Al1 Ga1 Ni8 Sb2 Zr4 in C2/m; PBEsol; B_0: 165 GPa
La2 N4 Sr3 in C2/m; HSE06; theoretical band gap E_g: 0.21 eV
Pt(001)/GaAs(001) interface with Ge on the Ga site, 1.56×10¹⁴ per cm²; HSE06 (remark: a coarse k-mesh; an idealized interface; the same calculation in r2SCAN failed its lab check on Si and Ge); ΔSBH for electrons (doped − undoped): 0.02 eV
At6 K3 Yb1 in C2; r2SCAN+rVV10; degree of transport spin polarisation: 47 %
Ag1 Au7 Ga2 Sb2 in I4/mmm; r²SCAN; formation energy: -0.04 eV atom⁻¹
Al5 Ca1 Pd1 Rh1 in Imm2; r²SCAN; C11: 95.1 GPa; C12: 70.0 GPa; C13: 72.8 GPa; C22: 149 GPa; C23: 76.3 GPa; C33: 126 GPa
Cu2 S2 Sr1 in I41/amd; r²SCAN; B_0: 46 GPa
B6 Ba2 Mg1 O12 in R-3, O vacancy, site 18f at 0.05 0.22 0.41; r2SCAN with HSE06 band edges; number of unpaired electrons in the +2 charge state: 0.00; number of unpaired electrons in the 0 charge state: 0.00; number of unpaired electrons in the -1 charge state: 1; number of unpaired electrons in the -2 charge state: 0.00